Cu3InRh2O6 (C2/m) by PBEsol → mean distance from Rh to its 6 nearest neighbours 2.046 Å, mean distance from In to its 6 nearest neighbours 2.165 Å
Rb2TcClF5 (I4mm, #107) by r2SCAN → mean Bader charge (Rb) 0.92 e, mean Bader charge (Tc) 2.27 e, mean Bader charge (Cl) -0.59 e, mean Bader charge (F) -0.70 e
Na2Rh (Fm-3m), at 3 GPa by CHGNet 0.3.0 (machine-learned potential) → volume 23 Å³ per atom
BaLa2Se4 (Pnma, #62) by r²SCAN+rVV10 → mean electron effective mass 0.65 electron masses
LiTaRuSi (F-43m, #216) by PBEsol → lowest optical phonon at the zone centre (negative if imaginary) 212.4 cm⁻¹
Cd3Hg2S5 (R3m, #160) by PET-OMAD-S+D3(BJ) (machine-learned potential) → volume 24 Å³ per atom
alpha-cobalt pyrophosphate, at 300 kelvin by r²SCAN+U → cubic forces at classical thermal displacements percent of harmonic 13, four phonon percent of heat carrying phonons scattering 9, tunnelling percent of conductivity 17
La8Ru3Rh (Cm, #8) by r2SCAN → resistivity times mean free path along worst axis 54.3 ×10⁻¹⁶ Ω m²
HfVPt6 (P4/mmm, #123) by r2SCAN → reflectance (450 nm) 59 %, reflectance (550 nm) 59 %, reflectance (633 nm) 57 %, reflectance (650 nm) 56 %
Cu2BeSnTe4 (I-42m, #121) by r2SCAN → formation energy -0.2 eV per atom
MoHf2S6 (R-3, #148) by PBEsol+DMFT → largest lasting moment of a d shell in the paramagnet 1.560 μB, largest instantaneous moment of a d shell 2.243 μB
SrAgBi (P63/mmc) by r²SCAN+rVV10 → shear modulus 27.0 GPa, Young's modulus 67.1 GPa, Poisson ratio 0.24, density 7.58 g/cm³, hydrostatic bulk modulus 39.4 GPa, universal anisotropy index 0.52